calcium ferrite-type In<sub>2</sub>SrO<sub>4</sub>
functional: revPBE
unit cell volume: 393.7 Å³
number of atoms in the cell: 28

alpha-Sn (Fd-3m, no. 227)
functional: PBE
unit-cell volume (8 atoms): 297.8 Å³

Zn<sub>2</sub>PtSi (P6<sub>3</sub>/mmc, no. 194)
functional: r2SCAN
unit cell volume (8 atoms): 120.5 Å³

SnZrBa<sub>2</sub>O<sub>6</sub> (P4/mmm, no. 123)
functional: PBEsol
unit cell volume (Z = 1): 143.3 Å³
volume per atom: 14.33 Å³

CoIrCeSi<sub>2</sub> (I-4m2, no. 119)
functional: rMS-RPBEl
volume of the conventional unit cell: 158.1 Å³
number of formula units Z: 2

Zn<sub>3</sub>BeSeTe<sub>3</sub> (Cm, no. 8)
functional: HSE06
unit cell volume (16 atoms): 412.7 Å³

CrK<sub>2</sub>S<sub>2</sub> (Ibam, no. 72)
functional: r²SCAN+rVV10
unit cell volume (Z = 4): 522.4 Å³

Ga<sub>5</sub>MnV (Cmmm, no. 65)
functional: r2SCAN
unit-cell volume (28 atoms): 419.7 Å³

BaSr2Hg4 (Immm)
functional: r2SCAN
unit cell volume (14 atoms): 462.7 Å³

CrTi<sub>4</sub>S<sub>4</sub> (I4/m, no. 87)
functional: optPBE-vdW
cell volume: 286.9 Å³
number of atoms in the cell: 18

hexagonal MgB<sub>2</sub>
functional: PET-OMAD-S (machine-learned potential)
cell volume V (3 atoms): 28.44 Å³

VCuRb<sub>2</sub>S<sub>4</sub> (Fddd, no. 70)
functional: PBE
unit cell volume: 1786 Å³
number of atoms in the cell: 64

GaInAs<sub>2</sub> (P3m1, no. 156)
functional: revTPSS
cell volume: 102.7 Å³
number of formula units Z: 1

H4NaPd2Sr (P4/mmm)
functional: r2SCAN
unit cell volume (8 atoms): 98.16 Å³

Cs<sub>3</sub>BAs<sub>2</sub> (Immm, no. 71)
functional: r²SCAN+rVV10
unit cell volume (Z = 2): 466.3 Å³

RhAuMg<sub>2</sub> (P4/mmm, no. 123)
functional: LDA
conventional cell volume: 60.96 Å³
number of atoms in the cell: 4
volume per atom: 15.24 Å³

hcp K
functional: PET-OMat-S (machine-learned potential)
cell volume: 146.9 Å³
number of atoms in the cell: 2

Zn<sub>2</sub>AuLa (Cmcm, no. 63)
functional: r2SCAN
cell volume V (Z = 4): 328.6 Å³
volume per atom: 20.54 Å³

In<sub>5</sub>Cs<sub>3</sub>F<sub>12</sub> (Im-3m, no. 229)
functional: r²SCAN+rVV10
unit cell volume (Z = 2): 748.0 Å³
volume per atom: 18.70 Å³

PdAg<sub>3</sub>La<sub>2</sub> (Pmm2, no. 25)
functional: r²SCAN+rVV10
unit-cell volume (6 atoms): 142.1 Å³

TaW<sub>5</sub>O<sub>20</sub>N (Cmm2, no. 35)
functional: r²SCAN+U
conventional cell volume: 736.6 Å³
number of atoms in the cell: 54
volume per atom: 13.64 Å³

Cu<sub>7</sub>LaO<sub>12</sub> (Im-3, no. 204)
functional: r2SCAN
volume of the unit cell: 387.6 Å³
number of atoms in the cell: 40

CuGa3P2Se2 (P-4m2)
functional: r2SCAN
cell volume (Z = 1): 168.1 Å³

Au<sub>2</sub>Pt<sub>3</sub>Sr (P6/mmm, no. 191)
functional: r2SCAN
volume of the unit cell (6 atoms): 117.6 Å³
volume per atom: 19.60 Å³